At the r²SCAN level, Ni2Mg (Fd-3m) shows a unit cell volume of 306.5 Å³ and a number of formula units Z of 8.
At the r²SCAN level, Tc2Ti3H2 (I4/mmm) shows a unit cell volume (14 atoms) of 160.9 Å³ and a volume per atom of 11.49 Å³.
At the GGA-PBE level, zirconia (C2/m) shows a volume of the conventional unit cell of 365.1 Å³ and a number of formula units Z of 8.
At the r²SCAN level, TiCu3La6Sr2O16 (Cmmm) shows a unit cell volume of 759.9 Å³ and a number of atoms in the cell of 56.